| Crystal | Symmetry | Theory | Result |
|---|---|---|---|
| ZrNi4Cu | F-43m | DFT (r2SCAN) | interband ε2 (0.5 eV) 34; interband ε2 (0.75 eV) 96; interband ε2 (1 eV) 57; interband ε2 (1.25 eV) 42; interband ε2 (1.5 eV) 45; interband ε2 (2 eV) 21 |
| Mg1 Pd1 Sr1 | Pnma | DFT (r2SCAN) | interband ε2 (0.5 eV) 54; interband ε2 (0.75 eV) 48; interband ε2 (1 eV) 36; interband ε2 (1.25 eV) 24; interband ε2 (1.5 eV) 19; interband ε2 (2 eV) 12 |
| Ge1 Ru1 Si1 Y1 | P2_1/m | DFT (r2SCAN) | interband ε2 (0.5 eV) 29; interband ε2 (0.75 eV) 24; interband ε2 (1 eV) 16; interband ε2 (1.25 eV) 16; interband ε2 (1.5 eV) 16; interband ε2 (2 eV) 13 |
| Ir3 Ru1 Si4 Y2 | P-4m2 | DFT (r2SCAN) | interband ε2 (0.5 eV) 56; interband ε2 (0.75 eV) 40; interband ε2 (1 eV) 29; interband ε2 (1.25 eV) 28; interband ε2 (1.5 eV) 15; interband ε2 (2 eV) 15 |
| Ba3AuGa | Fmmm | DFT (r2SCAN) | interband ε2 (0.5 eV) 45; interband ε2 (0.75 eV) 36; interband ε2 (1 eV) 26; interband ε2 (1.25 eV) 18; interband ε2 (1.5 eV) 16; interband ε2 (2 eV) 11 |
| Al3 Ca1 Zn1 | I-4m2 | DFT (r2SCAN) | interband ε2 (3 eV) 21; interband ε2 (5 eV) 4.3 |
| B1 Mg3 Rh3 Zn2 | P-62m | DFT (r2SCAN) | interband ε2 (3 eV) 20; interband ε2 (5 eV) 6.5 |
| NbNiCuIn | F-43m | DFT (r2SCAN) | interband ε2 (0.5 eV) 5.5; interband ε2 (0.75 eV) 17; interband ε2 (1 eV) 27; interband ε2 (1.25 eV) 30; interband ε2 (1.5 eV) 18; interband ε2 (2 eV) 21 |
| Se1 Te5 Y6 | C2/m | r²SCAN+rVV10 | interband ε2 (3 eV) 2.6; interband ε2 (5 eV) 8.8 |
| Sr3Pd3Sb | Cmcm | DFT (r2SCAN) | interband ε2 (3 eV) 7.3; interband ε2 (5 eV) 3.9 |
| NaCl-type NdBi | - | r²SCAN+rVV10 | interband ε2 (3 eV) 13; interband ε2 (5 eV) 9.4 |
| Ga1 Pt1 Zn2 | C2/m | DFT (r2SCAN) | interband ε2 (0.5 eV) 29; interband ε2 (0.75 eV) 20; interband ε2 (1 eV) 22; interband ε2 (1.25 eV) 23; interband ε2 (1.5 eV) 18; interband ε2 (2 eV) 18 |
| Au1 Mn1 Zn2 | Fm-3m | DFT (r2SCAN) | interband ε2 (3 eV) 12; interband ε2 (5 eV) 7.0 |
| Nb1 Pd2 Te3 | P2_1/m | r²SCAN+rVV10 | interband ε2 (3 eV) 14; interband ε2 (5 eV) 6.5 |
| MgPtIn4 | Cmcm | DFT (r2SCAN) | interband ε2 (3 eV) 11; interband ε2 (5 eV) 4.3 |
| Bi1 Sc3 Te2 | I4/mmm | r²SCAN+rVV10 | interband ε2 (3 eV) 9.3; interband ε2 (5 eV) 7.5 |